Simulation summary

[r2SCAN+D3(BJ)] C20H16Br4InS8Se8 (space group #2), external pressure of 1 GPa: average DOS within approximately ±0.4 eV of the Fermi level = 0.064 states/eV per atom
[HSE06] Cu6In2N (space group #225): wavenumber of the lowest-lying optical phonon at the Brillouin zone centre (negative if imaginary) = 51.85 1/cm
[r2SCAN+rVV10] Rb3K3Te4Se2 (space group #189): calculated spin-orbit-corrected direct band-gap energy = 1.03 eV
[r2SCAN] AgHg2GaS4 (space group I-42m): cV(298 K) = 0.262 J g⁻¹ K⁻¹
[r2SCAN] YScRuRh (space group #99): optical absorption per unit volume of a small spherical particle in water between 400 and 700 nm = 19 μm²/μm³, optical absorption per unit volume of a small spherical particle in water between 700 and 1350 nm = 6.9 μm²/μm³
[r2SCAN+rVV10 shifted to the HSE06 gap] Rb2PdSb2 (space group #63): refractive index extrapolated to infinite wavelength = 3.08, high-frequency dielectric constant ε∞ = 9.50, 589 nm refractive index = 3.82, optical anisotropy Δn in the long-wavelength limit = 0.343, birefringence (λ = 589 nm) = 1.282, threshold energy for direct absorption of 1 per micrometer = 1.56 eV
[r2SCAN+rVV10] InCSO3F3 (space group P-1): electron density-of-states effective mass = 2.3 m_0, conduction-band effective DOS at room temperature = 9e+19 per cm³, CB1–CB2 separation = 0.01 eV, mh* = 5.8 m_0, mdh* = 5.6 m_0, effective DOS Nv (T = 300 K) = 3.3e+20 per cm³
[LDA] W3S5Se (space group #156): calculated band gap = 0.81 eV
[r2SCAN+rVV10] CsTl2NbBr8 (space group #10): 4p-projected electron count per Br site in the occupied bands = 5.3, occupied Br 4p band center relative to the valence band maximum = -2.34 eV
[PBEsol] Ti4Hf2Ir4Co2AlGa3 (space group Fmm2): V/N = 14.6 Å3/atom
[r2SCAN] NbNi15Si4 (space group #123): density of states at the Fermi level = 0.21 per eV per atom
[HSE06] TiC(111)/4H-SiC(000-1) contact with interfacial N_C substitution, 3.05×10¹⁴ atoms/cm² (remark: a lone dopant may differ; an idealized interface; the same calculation in r2SCAN failed its lab check on Si and Ge): energy cost of moving the impurity from the main interface site to an C site deep inside the 4H polytype of SiC = 1.83 eV, ΔE for C-site substitution in atomic layer 3 of 4H-SiC, relative to the main interface site = 1.59 eV, substitutional impurity energy on the carbon site in the second atomic plane of TiC, referenced to the principal interface site = 0.00 eV, relative energy (C site in bulk-like TiC vs. main interface site) = -0.70 eV
[r2SCAN+U] AlTiO3 (space group #5): V/N = 9.6 Å3/atom
[r2SCAN+rVV10] TlGaOSe (space group Pca21): calculated band gap = 1.30 eV
[r2SCAN] Zr6CN5 (space group #12): V/N = 12.2 Å3/atom
[r2SCAN] (001) Ho2HgO4 surface (space group #12): γ_surf = 0.66 J/m²